{"formula": "Ru2Hg2O7", "sg": "Fd-3m", "xc": "GGA-PBE", "unit-cell volume [Å³]": 1091, "number of formula units Z": 8}
{"formula": "AuZn5", "sg": "Cmmm", "xc": "GGA-PBEsol", "unit-cell volume (Z = 2) [Å³]": 172.9, "volume per atom [Å³]": 14.41}
{"formula": "eta-AuSn4", "sg": "Ccce", "xc": "GGA-PBEsol", "conventional cell volume [Å³]": 498.0, "number of formula units Z": 4}
{"formula": "GeSi5", "sg": "P-3m1", "xc": "LDA", "cell volume V [Å³]": 238.9, "number of atoms in the cell": 12}
{"formula": "In3Ga2BN6", "sg": "P3m1", "xc": "SG4", "volume of the unit cell (12 atoms) [Å³]": 149.4}
{"formula": "Sr2Pb2EuCu3O8", "sg": "P4/mmm", "xc": "r²SCAN", "unit-cell volume [Å³]": 230.7, "number of atoms in the cell": 16}
{"formula": "CaPtAsN", "sg": "P4/nmm", "xc": "LDA", "unit cell volume (8 atoms) [Å³]": 131.0}
{"formula": "MgNiCu", "sg": "Imma", "xc": "r²SCAN", "volume of the conventional unit cell [Å³]": 160.6, "number of atoms in the cell": 12, "volume per atom [Å³]": 13.39}
{"formula": "CaBiO2Br", "sg": "P21/m", "xc": "r2SCAN+rVV10", "volume of the unit cell (Z = 2) [Å³]": 206.5}
{"formula": "Hf7Al6", "sg": "R-3m", "xc": "r²SCAN", "cell volume V (hexagonal axes, Z = 3) [Å³]": 736.7}
{"formula": "ZrRuNiZn", "sg": "F-43m", "xc": "LDA", "conventional cell volume (16 atoms) [Å³]": 224.2}
{"formula": "TaSnS4", "sg": "P-6m2", "xc": "r2SCAN+rVV10", "conventional cell volume (Z = 1) [Å³]": 126.5}
{"formula": "LiIn2I3", "sg": "Pnma", "xc": "r2SCAN+rVV10", "unit cell volume (Z = 4) [Å³]": 867.4}
{"formula": "rhombohedral CsGeCl3", "sg": "R3m", "xc": "optB86b-vdW", "unit-cell volume (hexagonal axes, 15 atoms) [Å³]": 461.1}
{"formula": "Ni2AuAl", "sg": "P4/mmm", "xc": "MACE-MPA-0 (machine-learned potential)", "conventional cell volume [Å³]": 52.54, "number of atoms in the cell": 4}
{"formula": "Ba2CdAs2", "sg": "Cmc2_1", "xc": "GGA-PBEsol", "unit-cell volume [Å³]": 628.6, "number of atoms in the cell": 20}